Task: estimate the PBEsol result for MgSrRb₂Sb₂ (P4̄m2) (remark: doubtful).
Answer: mean electronic relative permittivity 7.272, mean lattice thermal conductivity at 300 K 0.824 W/(m K), lattice thermal conductivity across the c axis at 300 K 0.902 W/(m K), lattice thermal conductivity along the c axis at 300 K 0.669 W/(m K), mean lattice thermal conductivity at 300 K with a single isotope of each element 0.827 W/(m K) and long-wavelength refractive index (mean over directions) 2.697

Q: What does PBEsol give for Ba2SrPbTe4 (P2/m)?
A: The mean electronic relative permittivity is 7.998 and the long-wavelength refractive index (mean over directions) is 2.828.